At the PBE+D3(BJ) level, Mo₂S₃Se [Pmn2₁] shows a volume of the conventional unit cell of 214.4 Å³, a number of formula units Z of 2 and a volume per atom of 17.86 Å³.
According to PET-OMat-S (machine-learned potential), MgZn3S2Te2 [R3m] has a volume of the unit cell (hexagonal axes) of 617.3 Å³, a number of formula units Z of 3 and a volume per atom of 25.72 Å³.
According to DFT-r2SCAN, AuInSn [Amm2] has a unit cell volume (Z = 8) of 586.6 Å³.
According to SevenNet-l3i5 (machine-learned potential), Pt2Co3NiCu2Ru8 [I4mm] has a volume of the conventional unit cell of 422.3 Å³, a number of atoms in the cell of 32 and a volume per atom of 13.20 Å³.